Be3N2 (beryllium nitride) (Ia-3), conduction-band electrons
functional: r²SCAN+SOC
absolute Seebeck coefficient S(T = 900 K) at doping level N = 1e+18 cm⁻³: -584 uV/K
absolute Seebeck coefficient S(T = 900 K) at doping level N = 1e+19 cm⁻³: -387 uV/K
absolute Seebeck coefficient S(T = 900 K) at doping level N = 1e+20 cm⁻³: -202 uV/K
absolute Seebeck coefficient S(T = 900 K) at doping level N = 1e+21 cm⁻³: -71 uV/K

Ti3Mn2Rh (P4/mmm)
functional: r²SCAN
shear modulus G: 68 GPa
modulus of elasticity: 178 GPa

3C-Ag(100)/chalcopyrite-type ZnSnSb2(100) interface
functional: r²SCAN+rVV10
remark: this method failed a lab check: work of separation
work of separation: 1.08 J m⁻²

SiClF3 (chlorotrifluorosilane) (R3m)
functional: HSE
theoretical minimum vertical gap between the valence and conduction bands: 8.05 eV

CdTi2Se4 (C2/m)
functional: PBEsol+DMFT at 600 K with a fixed double counting, paramagnetic
paramagnetic DMFT band gap: 0.0 eV
m*/m_band (DMFT): 1.60
γ per formula unit (DMFT): 32.6 mJ/(mol K²)
maximum DMFT instantaneous local moment √⟨m_z²⟩: 1.58 μ_B
largest dynamically screened local magnetic moment along a single axis in the paramagnetic phase (DMFT): 0.53 μ_B

C5H6N2O5 (P-1)
functional: r²SCAN+rVV10
m_e*: 5.70 mₑ

SrPtTeO6 (P312), at 600 K
functional: r²SCAN
third-order force as a percentage of the second-order force for classical thermal displacements: 19
percent of heat-carrying phonon scattering due to four-phonon processes: 9
percentage of lattice thermal conductivity from wave-like tunnelling: 5

zincblende copper(I) bromide (2 1 1)
functional: r²SCAN+rVV10
E_surf: 0.25 J m⁻²